1. SrGaTaO5 (C2/c), Ga on Ta's site: r²SCAN with HSE06 band edges 300 K emission peak width (FWHM) for capture of a CBM electron by the -1 charge state 0.70 eV
2. MgGa2H2F6 (P-3m1): r²SCAN+rVV10 effective mass of holes in the a–b plane 15 mₑ, hole mass parallel to the c-axis 5.6 mₑ
3. ScGeF7 (P2_1/m), free carriers (electrons): HSE06 + SOC S at carrier concentration 1e+18 cm⁻³ and T = 600 K -691 uV/K, S at carrier concentration 1e+19 cm⁻³ and T = 600 K -492 uV/K, S at carrier concentration 1e+20 cm⁻³ and T = 600 K -295 uV/K, S at carrier concentration 1e+21 cm⁻³ and T = 600 K -105 uV/K
4. cinnabar (HgS) (P3221), holes: HSE06 + SOC S at carrier concentration 1e+18 cm⁻³ and T = 300 K 628 uV/K, S at carrier concentration 1e+19 cm⁻³ and T = 300 K 430 uV/K, S at carrier concentration 1e+20 cm⁻³ and T = 300 K 239 uV/K, S at carrier concentration 1e+21 cm⁻³ and T = 300 K 80 uV/K
5. elpasolite Cs2NaUCl6: r²SCAN+U modulus of rigidity 10.9 GPa, E 27.7 GPa, Poisson coefficient 0.27, volumetric mass density 3.72 g/cm³, incompressibility K 20.2 GPa, elastic anisotropy (universal index) 0.53
6. Ta3W2Mo3 (Immm): r2SCAN meta-GGA number of electrons in occupied 5d states per Ta atom 3.9, band center ε_5d − E_F of occupied Ta states -2.22 eV, number of electrons in occupied 5d states per W atom 4.9, band center ε_5d − E_F of occupied W states -2.54 eV, number of electrons in occupied 4d states per Mo atom 5.3, band center ε_4d − E_F of occupied Mo states -2.15 eV
7. MoNF3 (P-1): r²SCAN+rVV10 density-of-states mass m_d* for holes 8.4 mₑ, valence-band effective DOS at 300 K 6.1e+20 per cm³, E(VB) − E(VB−1) 0.33 eV
8. La2InGa2 (P4/mbm): r2SCAN meta-GGA total magnetic moment per atom 0.00 μB/atom